Calculated properties

We ran r2SCAN+rVV10 on tetragonal C2H12Cl4N4O2OsS2 (P-4) and found that its electric field gradient V_zz at O is -12.6 ×10²¹ V/m², its (V_xx − V_yy)/V_zz at the O site is 0.90, its absolute value of the nuclear quadrupole coupling constant of oxygen is 7.78 MHz and its highest ν_NQR(O) is 2.09 MHz. We ran r2SCAN meta-GGA on La2BiH3 (C2/m) and found that its electric field gradient V_zz at Bi is 13.0 ×10²¹ V/m², its (V_xx − V_yy)/V_zz at the Bi site is 0.18, its absolute value of the nuclear quadrupole coupling constant of bismuth is 132 MHz and its highest ν_NQR(Bi) is 22.0 MHz.